- beta′-NiLiPO$_4$: hybrid DFT (HSE06) (remark: without scattering by spins) lattice thermal conductivity along a at 300 K by the Boltzmann equation in HSE06 7.80 W/(m K), lattice thermal conductivity along b at 300 K by the Boltzmann equation in HSE06 8.33 W/(m K), lattice thermal conductivity along c at 300 K by the Boltzmann equation in HSE06 8.47 W/(m K), mean lattice thermal conductivity with one isotope of each element at 300 K by the Boltzmann equation in HSE06 8.29 W/(m K), lattice thermal conductivity in its best direction at 300 K by the Boltzmann equation in HSE06 8.47 W/(m K)